Calculated properties

Compound & Space group & Case & Theory & Remark & ΔE_f [eV atom⁻¹] \\
\hline
BiInSe3 & R-3m & - & r²SCAN+rVV10 & - & -0.54 \\
Pd4BaAs4 & I4/m & - & r²SCAN & - & -0.51 \\
VW6BC2 & Cmc21 & - & r²SCAN & - & -0.03 \\
Pd2Hg2Se3S & P1 & - & vdW-DF-cx & - & -0.23 \\
PtSrAs & P63/mmc & - & r²SCAN & doubtful: it includes the strain energy of another functional's geometry & -1.14 \\
NbKTeS & P63mc & - & r²SCAN & - & -1.04 \\
KFe2F7 & I4/mmm & - & r²SCAN+U & - & -2.67 \\
Cs3CuZn2As3 & P-62m & no spin & r²SCAN+rVV10 & - & -0.47 \\
Cs2TlSb & Fm-3m & - & HSE & - & -0.12 \\
MoTi & Cmme & - & PET-MAD-S 1.6 (machine-learned potential) & - & -0.04 \\
Al2W3Ti3 & R32 & - & GGA-PBE & doubtful: it includes the strain energy of another functional's geometry & -0.13 \\
Mo3Zr3P2S & P-62m & - & GGA-PBE & - & -0.92 \\
YC4 & Pbam & - & GGA-PBE & - & 0.13 \\
AgNaAs2S4 & C2 & - & r²SCAN & - & -0.41 \\
Fe2PdP & I-42m & - & r²SCAN & - & -0.24 \\
Be7Co2Si2 & Cm & - & GGA-PBE & - & -0.18 \\